formula	space group	functional	result
BaNb<sub>4</sub>O<sub>6</sub>	P4/mmm	SevenNet-l3i5 (machine-learned potential)	unit cell volume 149.9 Å³; number of atoms in the cell 11
Pb<sub>2</sub>SSe	R3m	LDA	unit-cell volume (hexagonal axes, 12 atoms) 319.8 Å³
MgH<sub>2</sub>F<sub>4</sub>	P2<sub>1</sub>/c	r²SCAN+rVV10	unit-cell volume 127.4 Å³; number of formula units Z 2; volume per atom 9.100 Å³
Sr<sub>2</sub>GaAl<sub>2</sub>Ge	Pmm2	PBEsol	cell volume (6 atoms) 153.5 Å³
zinc blende CdSe	-	r2SCAN	volume of the unit cell 230.3 Å³; number of formula units Z 4; volume per atom 28.79 Å³
TaAg	Cmmm	MACE-MPA-0 (machine-learned potential)	volume of the conventional unit cell 70.16 Å³; number of atoms in the cell 4; volume per atom 17.54 Å³
ZrAu	P4/mmm	r2SCAN	cell volume V 39.32 Å³; number of atoms in the cell 2; volume per atom 19.66 Å³
Ru<sub>2</sub>PtNi	Pmmm	PBEsol	volume of the unit cell 52.32 Å³; number of formula units Z 1
Ba<sub>6</sub>TiO<sub>8</sub>	Fm-3m	SevenNet-l3i5 (machine-learned potential)	volume of the unit cell (Z = 4) 1261 Å³
In<sub>2</sub>Ga<sub>3</sub>As<sub>5</sub>	C2	SevenNet-l3i5 (machine-learned potential)	conventional cell volume 520.9 Å³; number of formula units Z 2
SrSnTi<sub>2</sub>Se<sub>6</sub>	P4/mmm	PBE	unit cell volume 251.5 Å³; number of formula units Z 1; volume per atom 25.15 Å³
CdZrN2	P3m1	r²SCAN+D4	unit cell volume (Z = 1) 55.12 Å³
Zr<sub>2</sub>Ti<sub>4</sub>GeAs<sub>2</sub>	Amm2	MACE-MPA-0 (machine-learned potential)	volume of the unit cell 315.9 Å³; number of atoms in the cell 18; volume per atom 17.55 Å³
hexagonal Sm<sub>2</sub>O<sub>3</sub>	P-3m1	r2SCAN	unit cell volume (Z = 1) 73.65 Å³; volume per atom 14.73 Å³
Ca<sub>7</sub>MgZn<sub>8</sub>O<sub>16</sub>	Cm	r²SCANh	unit cell volume 743.7 Å³; number of formula units Z 2
KLaEuF6	P-6	r2SCAN	volume of the conventional unit cell (Z = 1) 136.7 Å³